[r²SCAN+U] Ca2NbMoO6 [P21/c]: Curie–Weiss temperature = -144 K
[r²SCAN+rVV10] AgAu2BiO [P4/nmm]: magnetic moment per atom = 0.00 μB/atom
[hybrid DFT (HSE06)] WNbTaSi6 [P2, No. 3]: volume = 14.0 Å3/atom
[DFT (r2SCAN)] MgK2H4 [I4/mmm, No. 139]: K 3p electron count per atom (filled states) = 6.0, K 3p-band center vs. VBM (occupied states) = -12.83 eV, H 1s electron count per atom (filled states) = 1.6, H 1s-band center vs. VBM (occupied states) = -1.26 eV